DFT results

Compound & Symmetry & Theory & Remark & Result \\
\hline
PdFe & R-3m & rMS-RPBEl & - & unit cell volume (hexagonal axes, 6 atoms) 82.14 Å³ \\
Ru2MoW3 & P4/mmm & TM & - & unit cell volume 91.15 Å³; number of formula units Z 1; volume per atom 15.19 Å³ \\
Al2InLuO6 & R3 & r2SCAN & - & unit cell volume (hexagonal axes, 30 atoms) 304.3 Å³ \\
YSc2AlN4 & R3m & PBE & - & unit cell volume (hexagonal axes, 24 atoms) 276.7 Å³ \\
ZrSb2O & Cmmm & PBEsol & - & unit cell volume 376.9 Å³; number of formula units Z 4; volume per atom 23.56 Å³ \\
PtRh4Mg5 & P4/mmm & r2SCAN & - & unit cell volume (10 atoms) 148.6 Å³ \\
MgZnO2 & R3m & rigid-ion Morse (force field) & - & unit cell volume (hexagonal axes) 142.6 Å³; number of atoms in the cell 12 \\
Zn4Hg2SeTe5 & P3m1 & Stillinger-Weber (force field) & - & unit cell volume 347.8 Å³; number of formula units Z 1; volume per atom 28.98 Å³ \\
VInSbF6 & P3 & HSE06 & doubtful: it relaxed to a cell whose proportions differ from the given one's by over 8% & unit cell volume (Z = 1) 183.3 Å³ \\
MoZrCaH6 & F-43m & r2SCAN & - & unit cell volume 338.4 Å³; number of atoms in the cell 36 \\
Pb3La & Pm-3m & PBE & - & unit cell volume (4 atoms) 122.7 Å³ \\
Fe2TaZr & P4/mmm & rMS-RPBEl & - & unit cell volume (4 atoms) 60.27 Å³ \\
CaAs2 & Pnma & PBEsol & - & unit cell volume 265.0 Å³; number of atoms in the cell 12 \\
Ni6CuNb & Cmmm & PET-OMAD-S (machine-learned potential) & - & unit cell volume 180.3 Å³; number of formula units Z 2; volume per atom 11.27 Å³ \\
Ca3K2F8 & C2/m & r2SCAN & - & unit cell volume 485.9 Å³; number of atoms in the cell 26; volume per atom 18.69 Å³ \\
PbIn2 & C2/m & r2SCAN & - & unit cell volume 337.4 Å³; number of atoms in the cell 12 \\
AgSr2SbO6 & I4/m & TM & - & unit cell volume (Z = 2) 269.7 Å³; volume per atom 13.49 Å³ \\
ZnFeP2O8 & P2_1/m & r²SCAN+U & - & unit cell volume 273.4 Å³; number of atoms in the cell 24; volume per atom 11.39 Å³ \\
GaPtOsMn & R3m & PBE & - & unit cell volume (hexagonal axes) 171.9 Å³; number of formula units Z 3 \\
Cd4ScZr3 & I4mm & HSE06 & - & unit cell volume (Z = 2) 355.2 Å³ \\
VTiCSi & P-3m1 & r2SCAN & - & unit cell volume 96.02 Å³; number of formula units Z 2 \\
SnAlSr & P6_3/mmc & r2SCAN & - & unit cell volume (Z = 4) 345.8 Å³ \\
La2Co2Al & Immm & MS-B86bl & - & unit cell volume 203.0 Å³; number of atoms in the cell 10; volume per atom 20.30 Å³ \\
MnTlCs2H6 & Fm-3m & vdW-DF-C09 & - & unit cell volume (Z = 4) 659.9 Å³; volume per atom 16.50 Å³ \\